First-principles data

Formula  Symmetry  System  Functional  Remark  Magnetic ions' share of the states at the poorer edge of the gap by DMFT, taken as 0 if there is no gap or a wide band sets it [%]  Electronic heat capacity coefficient by DMFT [mJ/(mol K²)]
Dy4NiZn  F-43m  -  PBEsol+DMFT at 600 K with a fixed double counting  4f levels left out  0.00  13.32
Ti4Co4Si7  I4/mmm, #139  -  r2SCAN+DMFT at 600 K with a fixed double counting  -  0.00  16.8
Cr3FeNiSiC  F-43m, #216  double counting: fixed, bands: r2scan, kelvin: 600  r2SCAN+DMFT at 600 K with a fixed double counting  -  0.00  42
TaFeSi  Pnma, #62  -  PBEsol+DMFT at 600 K with a fixed double counting  -  0.00  21.3
CaCo2Ge2  I4/mmm, #139  -  r2SCAN+DMFT at 600 K with a fixed double counting  -  0.00  5.35
Cr2Mn3  I4/mmm, #139  double counting: fixed, bands: r2scan, kelvin: 600  r2SCAN+DMFT at 600 K with a fixed double counting  -  0.00  40.5
ZrNiZn4  Cmcm  double counting: fixed, bands: pbesol, kelvin: 600  PBEsol+DMFT at 600 K with a fixed double counting  -  0.00  7.2
TbCoGa4Ge  P4/mmm, #123  -  PBEsol+DMFT at 600 K with a fixed double counting  4f levels left out  0.00  8.75
Mn4NiSi5  P212121  double counting: fixed, bands: pbesol, kelvin: 600  PBEsol+DMFT at 600 K with a fixed double counting  -  0.00  49
Ti2Co3RhIn2  Pn-3m, #224  double counting: fixed, bands: r2scan, kelvin: 600  r2SCAN+DMFT at 600 K with a fixed double counting  -  0.00  44.8
Ti5TaC6  C2/m, #12  -  r2SCAN+DMFT at 600 K with a fixed double counting  -  0.00  5.4
HfTi2Mn2H2  I4/mmm  double counting: fixed, bands: r2scan, kelvin: 600  r2SCAN+DMFT at 600 K with a fixed double counting  -  0.00  16.1
NiVTe2  Pmna, #53  double counting: fixed, bands: pbesol, kelvin: 600  PBEsol+DMFT at 600 K with a fixed double counting  -  0.00  11.6
ErNiSi  Pnma, #62  -  r2SCAN+DMFT at 600 K with a fixed double counting  4f levels left out  0.00  4.38
TiV4CrGa2  P42/mcm  double counting: fixed, bands: pbesol, kelvin: 600  PBEsol+DMFT at 600 K with a fixed double counting  -  0.00  48.8
Hf3V2C2  I4/mmm, #139  double counting: fixed, bands: pbesol, kelvin: 600  PBEsol+DMFT at 600 K with a fixed double counting  -  0.00  25.2
ScMn6Si6  P6/mmm  -  r2SCAN+DMFT at 600 K with a fixed double counting  -  0.00  95
LuSc2V3Ge3  Immm, #71  double counting: fixed, bands: pbesol, kelvin: 600  PBEsol+DMFT at 600 K with a fixed double counting  -  0.00  45.9
ZrTiVMn3  P4mm, #99  -  PBEsol+DMFT at 600 K with a fixed double counting  -  0.00  47.4
Cr3Si-type Ti3Hg  -  -  r2SCAN+DMFT at 600 K with a fixed double counting  -  0.00  12.48
Ni3Pt4  I4/mmm  double counting: fixed, bands: r2scan, kelvin: 600  r2SCAN+DMFT at 600 K with a fixed double counting  -  0.00  43.4
ScHf4TaGe4  P4/m, #83  -  r2SCAN+DMFT at 600 K with a fixed double counting  -  0.00  17.92
Ni2Pt3  I4/mmm, #139  double counting: fixed, bands: pbesol, kelvin: 600  PBEsol+DMFT at 600 K with a fixed double counting  -  0.00  33.5
Ti2Co3CuGa2  Pn-3m, #224  double counting: fixed, bands: pbesol, kelvin: 600  PBEsol+DMFT at 600 K with a fixed double counting  -  0.00  34.4
Ti6PtZn  Pm-3, #200  -  PBEsol+DMFT at 600 K with a fixed double counting  -  0.00  33.20
V4MnCo3  Im-3m, #229  double counting: fixed, bands: r2scan, kelvin: 600  r2SCAN+DMFT at 600 K with a fixed double counting  -  0.00  92.0
CaNi2H2  I4/mmm  double counting: fixed, bands: pbesol, kelvin: 600  PBEsol+DMFT at 600 K with a fixed double counting  -  0.00  24.5
ScVGe  I4/mmm, #139  double counting: fixed, bands: pbesol, kelvin: 600  PBEsol+DMFT at 600 K with a fixed double counting  -  0.00  14.1
V6ZnIn  P4/mmm, #123  double counting: fixed, bands: pbesol, kelvin: 600  PBEsol+DMFT at 600 K with a fixed double counting  -  0.00  20.0
Sc3Co2Si3  Cmcm, #63  -  PBEsol+DMFT at 600 K with a fixed double counting  -  0.00  16.16
HfNi3  Pm-3m, #221  -  PBEsol+DMFT at 600 K with a fixed double counting  -  0.00  4.8
Ti2NbSi  P42/n, #86  double counting: fixed, bands: r2scan, kelvin: 600  r2SCAN+DMFT at 600 K with a fixed double counting  -  0.00  7.72